Simulation summary

Ag2Au8In3 (C2/m)
functional: r²SCAN
volume-normalised absorption cross-section of a small spherical particle in water over 400–700 nm: 20 μm²/μm³
volume-normalised absorption cross-section of a small spherical particle in water over 700–1350 nm: 2.4 μm²/μm³

hexagonal KTa6Si6N15 (#189)
functional: r²SCAN
formation energy from the elements: -1.3 eV atom⁻¹